Computed values

crystal & symmetry & functional & energy above hull [meV/atom] & cohesive energy [eV/atom] & states at Fermi level [per eV per atom] & unenhanced Sommerfeld coefficient [mJ/(mol K²)] & density [g/cm³] & formation energy with spin-orbit coupling [eV/atom] \\
\hline
tetragonal Ga$_{3}$HfPt$_{4}$Sr$_{2}$ & P$\bar{4}$m2 & r²SCAN & 46 & 5.06 & 0.65 & 15.4 & 10.94 & -0.924 \\